First-principles data

r2SCAN gives LaRh6Sn3Si in P-6m2 a ρλ along the worst axis of 22.2 ×10⁻¹⁶ Ω m².
HSE06 + spin-orbit coupling predicts that electrons in Sc2Te3 in P-31c has a thermoelectric power at 600 K and a carrier density of 1e+18 cm⁻³ of -245 uV/K, a thermoelectric power at 600 K and a carrier density of 1e+19 cm⁻³ of -499 uV/K, a thermoelectric power at 600 K and a carrier density of 1e+20 cm⁻³ of -309 uV/K and a thermoelectric power at 600 K and a carrier density of 1e+21 cm⁻³ of -111 uV/K.
r2SCAN predicts that LiPb2InO6 in R3 has a ⟨q_Bader⟩(Li) of 0.91 e, a ⟨q_Bader⟩(Pb) of 2.11 e, a ⟨q_Bader⟩(In) of 1.94 e and a ⟨q_Bader⟩(O) of -1.18 e.
r2SCAN predicts that the interface between VCoSi and O-terminated diamond(111) has an interfacial energy of -3.53 J m-2.
HSE06+D3(BJ) gives La2SeF2Cl2 in R-3m, No. 166 (-1.2% uniaxial strain along [1-100]) a lowest ω_opt(Γ) (< 0 if imaginary) of 58.99 1/cm.
r2SCAN+rVV10 predicts that K2Ca3Br8 in C2/m has an energy offset between the first and second valence bands of 0.00 eV.
r2SCAN+rVV10 predicts that the 121Sb Mössbauer spectrum of CdSb2S3Br2 in C2/m has an average Mössbauer isomer shift (IS) referenced to InSb of -6.13 mm/s.
r2SCAN+rVV10 gives Ba2HfTe2S2 in I4/mmm, No. 139 a m*_DOS (electrons) of 0.95 m_e, an effective density of states in the conduction band at 300 K of 2.3e+19 per cm³, an energy separation between the two lowest conduction bands of 0.67 eV, a hole effective mass mh* of 0.46 m_e, a hole density-of-states effective mass of 0.46 m_e and an effective density of states at the valence band edge at 300 K of 7.8e+18 per cm³.
r2SCAN gives the (011) surface of BaNiSi2 in Pmmn (ending in Ba over Si) a surface energy σ of 1.17 J m-2.
r2SCAN predicts that U3O8(OH)2 in P-1, No. 2 has an effective hole mass 18° away from the [1−10] direction of 3.4 m_e, an effective hole mass 16° away from the [11−1] direction of 4.5 m_e and a hole mass 20° off the c-axis of 8.2 m_e.
HSE06 + spin-orbit coupling gives free holes in LiSi2B in P4_2/nmc, No. 137 a thermoelectric power at 300 K and a carrier density of 1e+18 cm⁻³ of 335 uV/K, a thermoelectric power at 300 K and a carrier density of 1e+19 cm⁻³ of 152 uV/K and a thermoelectric power at 300 K and a carrier density of 1e+21 cm⁻³ of 70 uV/K.
r2SCAN+U gives LiMnF4 in P2_1/c, No. 14 a first moment of the normalized lithium partial phonon density of states of 312 1/cm, a first moment of the normalized manganese partial phonon density of states of 303 1/cm and a first moment of the normalized fluorine partial phonon density of states of 299 1/cm.
HSE06 gives Cl on O's site in HfTiO4 in P-1 (site 2i at 0.22 0.08 0.88) a ZPL energy for hole capture by the 0 charge state of 3.84 eV, a dFC (hole capture, initial charge state 0) of 0.88 eV, an average phonon energy for hole capture in charge state 0 of 78 meV, a lower limit of the Huang-Rhys parameter for hole capture at q = 0 of 11.2, a classical barrier for nonradiative hole capture in charge state 0 of 2.49 eV and a free-to-bound emission peak (radiative hole capture, initial q = 0) of 2.96 eV.
HSE06 gives SrBi2TiO6 in R3, No. 146 a lattice parameter a of 5.892 Å and a unit cell dimension c of 15.04 Å.
r2SCAN gives Y2InAl in P4/mmm, No. 123 an Y 4d partial density of states at the Fermi level per eV per Y atom of 0.57, an In 5s partial density of states at the Fermi level per eV per In atom of 0.046, an In 5p partial density of states at the Fermi level per eV per In atom of 0.17 and an Al 3p partial density of states at the Fermi level per eV per Al atom of 0.14.
r2SCAN with HSE06 band edges predicts that an O monovacancy in stillwellite-type LBGO in P3_1, No. 144 (site 3a at 0.01 0.06 0.11, in the growth that favours it most) (remark: further charges may be stable) has a formation energy in the +2 charge state with the Fermi level at the valence band maximum of -4.61 eV, a formation energy in the +1 charge state with the Fermi level at the valence band maximum of 0.13 eV and a formation energy in the 0 charge state with the Fermi level at the valence band maximum of 3.63 eV.
r2SCAN gives Pt9In2Pb in P4/mmm, No. 123 a mass density of 18.38 g/cm^3, a decomposition energy ΔEd (compound minus competing phases) of 4 meV/atom, a cohesive energy of 5.21 eV atom⁻¹ and a total density of states (TDOS) at EF of 0.65 per eV per atom.
r2SCAN predicts that HgPtO2 in R-3m, No. 166 has an optical reflectivity R at 450 nm of 23 %, an optical reflectivity R at 550 nm of 31 %, an optical reflectivity R at 633 nm of 38 % and an optical reflectivity R at 650 nm of 40 %.
r2SCAN gives La5Ag2 in C2/c, No. 15 a ⟨q_Bader⟩(La) of 0.75 e and a ⟨q_Bader⟩(Ag) of -1.86 e.
r2SCAN shifted to the HSE06 gap predicts that EuAlH5 in P212121 has a calculated onset–gap separation (E_onset − E_gap) of 0.10 eV, a direct absorption onset at α = 10 μm⁻¹ of 2.61 eV, an absorption coefficient at 589 nm from direct transitions of 0.00 per μm and a theoretical maximum power conversion efficiency of a 0.5 μm thick solar cell from direct absorption of 15.1 %.
r2SCAN+rVV10 gives Pd5ZnAl2 in Cmmm, No. 65 a density of states within about 0.2 eV of the Fermi energy of 0.189 states/eV per atom.
r2SCAN gives the (10-12) surface of HfNb2C3 in P-3m1 (ending in HfNb2C3 over HfNb2C3) a workfunction of 3.50 eV.
r2SCAN+rVV10 with HSE06 band edges predicts that a F-on-Te substitution in Sc2TeS2 in Immm, No. 71 (in the growth that favours it most) (remark: further charges may be stable) has a formation energy in the +1 charge state with the Fermi level at the valence band maximum of 0.39 eV and a formation energy in the 0 charge state with the Fermi level at the valence band maximum of 1.90 eV.
r2SCAN predicts that a neutral P vacancy in Mg2SnSiP4 in I-4 (P-rich) has a formation energy before relaxation of 3.00 eV and a net moment change of 1 μ_B.